First-principles data

r²SCAN+D3(BJ) predicts that ZrNb3S8 (space group P-3m1) has a min. optical phonon freq. at Γ (imag. as negative) of 104.0 cm-1.
MACE-MPA-0 (machine-learned potential) predicts that Pt4Ag (space group I4/m) has a min. optical phonon freq. at Γ (imag. as negative) of 83.32 cm-1.
GGA-PBEsol gives Cu2ZnZrS2Te2 (space group Fmm2) (at 4 GPa) a min. optical phonon freq. at Γ (imag. as negative) of 56.33 cm-1.
GGA-PBEsol gives Zr2CuP (space group Amm2) a min. optical phonon freq. at Γ (imag. as negative) of 153.2 cm-1, an electron-phonon coupling constant λ of 0.328 and an electron MFP at 300 K of 4.780 nm.
r²SCAN predicts that ilmenite-type zinc metasilicate (space group R-3) (under uniaxial strain of -2.25% in the [1-100] direction, other dimensions fixed) has a min. optical phonon freq. at Γ (imag. as negative) of 154.9 cm-1.
r²SCAN gives barium molybdate(VI) (BaMoO4) (space group I4_1/amd) a min. optical phonon freq. at Γ (imag. as negative) of 56.10 cm-1, an isotropic average of the lattice thermal conductivity tensor at 300 K of 2.959 W/mK, a basal-plane (⊥ c) lattice thermal conductivity at T = 300 K of 2.384 W/mK and an orientation-averaged phonon thermal conductivity at 300 K for isotopically pure material of 2.973 W/mK.
HSE gives Na2GeN2 (space group I4/mmm) (+0.75% biaxial strain in the (100) plane) a min. optical phonon freq. at Γ (imag. as negative) of 98.24 cm-1.
r²SCAN predicts that monoclinic zirconium(IV) molybdate (space group C2/c) (-0.8% uniaxial deformation along [010]) has a min. optical phonon freq. at Γ (imag. as negative) of 65.49 cm-1, a direction-averaged optical dielectric constant of 4.578 and a directionally averaged long-wavelength refractive index of 2.140.
HSE predicts that MgBeGe2P4 (space group I-4) has a min. optical phonon freq. at Γ (imag. as negative) of 125.0 cm-1.
GGA-PBEsol predicts that Ca2Pd (space group I4/mmm) has a min. optical phonon freq. at Γ (imag. as negative) of 100.7 cm-1, a phonon-limited basal-plane resistivity at 300 K of 11.57 μΩ·cm, a phonon-induced electrical resistivity in the c direction at 300 K of 8.178 μΩ·cm, an electron-phonon coupling constant λ of 0.138 and an electron MFP at 300 K of 20.13 nm.
GGA-PBEsol gives ScPdIn2 (space group P4/mmm) a min. optical phonon freq. at Γ (imag. as negative) of 100.7 cm-1, a phonon-limited basal-plane resistivity at 300 K of 24.92 μΩ·cm, a phonon-induced electrical resistivity in the c direction at 300 K of 20.59 μΩ·cm, an electron-phonon coupling constant λ of 0.327 and an electron MFP at 300 K of 5.280 nm.
SevenNet-0 (machine-learned potential) gives Cs3La3S3Te2Se (space group Cm) a min. optical phonon freq. at Γ (imag. as negative) of 31.89 cm-1.
GGA-PBEsol predicts that InAl2P2As (space group I-4m2) has a min. optical phonon freq. at Γ (imag. as negative) of 77.34 cm-1, a direction-averaged optical dielectric constant of 9.573 and a directionally averaged long-wavelength refractive index of 3.094.
r²SCAN gives Cs3Li3As2 (space group R-3m) a min. optical phonon freq. at Γ (imag. as negative) of 33.50 cm-1.
GGA-PBEsol predicts that V3TiC4 (space group Cmmm) has a min. optical phonon freq. at Γ (imag. as negative) of 148.5 cm-1, an electron-phonon coupling constant λ of 0.739 and an electron MFP at 300 K of 2.955 nm.
GGA-PBEsol predicts that Sn5S2Te3 (space group C2/m) (at the lattice parameters of Ge5S2Te3) has a min. optical phonon freq. at Γ (imag. as negative) of 55.11 cm-1.
r²SCAN predicts that Ca3SeC3 (space group P-6m2) (under uniaxial strain of -2.25% in the [0001] direction, other dimensions fixed) has a min. optical phonon freq. at Γ (imag. as negative) of 88.41 cm-1.
GGA-PBEsol predicts that Hg3Se2Te (space group P3m1) has a min. optical phonon freq. at Γ (imag. as negative) of 19.51 cm-1.
r²SCAN gives Ga3AlAs2P2 (space group Cmm2) a min. optical phonon freq. at Γ (imag. as negative) of 89.11 cm-1, an isotropic average of the lattice thermal conductivity tensor at 300 K of 34.69 W/mK and an orientation-averaged phonon thermal conductivity at 300 K for isotopically pure material of 35.50 W/mK.
MACE-MPA-0 (machine-learned potential) gives La2CoNiO6 (space group R-3) a min. optical phonon freq. at Γ (imag. as negative) of 44.55 cm-1.
MACE-MPA-0 (machine-learned potential) predicts that SrIrGe2 (space group R-3m) has a min. optical phonon freq. at Γ (imag. as negative) of 71.85 cm-1.
PET-MAD-S 1.6 (machine-learned potential) predicts that In2SnN (space group P63/mmc) has a min. optical phonon freq. at Γ (imag. as negative) of -31.47 cm-1.
r²SCAN predicts that BaSrAg2P2 (space group P-3m1) ((0001) plane strained biaxially by -2.4%) has a min. optical phonon freq. at Γ (imag. as negative) of 77.94 cm-1.
PET-OMat-S (machine-learned potential) gives Na2Zn2GeSn (space group P-6m2) a min. optical phonon freq. at Γ (imag. as negative) of -41.73 cm-1.
GFN1-xTB (tight binding) predicts that Rh7Cd (space group Fm-3m) has a min. optical phonon freq. at Γ (imag. as negative) of 80.05 cm-1.
HSE gives NbPd (space group Pmma) (at the lattice parameters of VPd) a min. optical phonon freq. at Γ (imag. as negative) of 97.16 cm-1.
SevenNet-0 (machine-learned potential) gives WCrSi2C4 (space group P3m1) a min. optical phonon freq. at Γ (imag. as negative) of 49.22 cm-1.
PET-OMat-S (machine-learned potential) gives In4AsP3 (space group Pm-3m) (under uniaxial strain of +2% in the [110] direction, other dimensions fixed) a min. optical phonon freq. at Γ (imag. as negative) of 22.77 cm-1.
GGA-PBEsol gives BaSrAuGa (space group R3m) a min. optical phonon freq. at Γ (imag. as negative) of 64.31 cm-1, a phonon-limited basal-plane resistivity at 300 K of 56.65 μΩ·cm, a phonon-induced electrical resistivity in the c direction at 300 K of 70.06 μΩ·cm, an electron-phonon coupling constant λ of 0.281 and an electron MFP at 300 K of 7.314 nm.
LDA gives MgHfF6 (space group R-3) (at the lattice parameters of MgTiF6) (remark: doubtful: it relaxed to a cell whose proportions differ from the given one's by over 8%) a min. optical phonon freq. at Γ (imag. as negative) of 124.2 cm-1.
r²SCAN predicts that full-Heusler MnCo2Sn (+3% uniaxial deformation along [110]) has a min. optical phonon freq. at Γ (imag. as negative) of 188.9 cm-1.
GGA-PBEsol predicts that Ru2O5 (space group C2/m) has a min. optical phonon freq. at Γ (imag. as negative) of 171.9 cm-1.